Simulation summary

DFT-r2SCAN gives VNi9Zn2 (P4/mmm) a total magnetic moment of 2.43 μB/formula unit.